According to DFT-r2SCAN, Al$_4$RhCo$_3$ in P4/mmm has a colour CIELAB (L*) of 74, a colour CIELAB (a*) of -1, a colour CIELAB (b*) of 5 and a colour CIELAB (C*) of 6.
According to DFT-r2SCAN, TiCu7Al5 in Imm2 has a colour CIELAB (L*) of 80, a colour CIELAB (a*) of 3, a colour CIELAB (b*) of 1 and a colour CIELAB (C*) of 3.
At the DFT-r2SCAN level, Sn$_6$CaSr in P4/mmm shows a colour CIELAB (L*) of 93, a colour CIELAB (a*) of -1, a colour CIELAB (b*) of 3 and a colour CIELAB (C*) of 3.
According to DFT-r2SCAN, CuIr$_3$Rh$_2$ in C2/c has a colour CIELAB (L*) of 90, a colour CIELAB (a*) of 0.00, a colour CIELAB (b*) of 3 and a colour CIELAB (C*) of 3.
At the DFT-r2SCAN level, In in Fm$\bar{3}$m shows a colour CIELAB (L*) of 96, a colour CIELAB (a*) of 0.00, a colour CIELAB (b*) of -1 and a colour CIELAB (C*) of 1.
At the DFT-r2SCAN level, Cu$_4$PtPd in Cmcm shows a colour CIELAB (L*) of 83, a colour CIELAB (a*) of 0.00, a colour CIELAB (b*) of 5 and a colour CIELAB (C*) of 5.
According to r2SCAN+rVV10, LaYSb2 in R-3m has a colour CIELAB (L*) of 68, a colour CIELAB (a*) of 0.00, a colour CIELAB (b*) of 0.00 and a colour CIELAB (C*) of 0.00.
At the DFT-r2SCAN level, NiYbC$_2$ in Amm2 shows a colour CIELAB (L*) of 67, a colour CIELAB (a*) of 2, a colour CIELAB (b*) of 2 and a colour CIELAB (C*) of 2.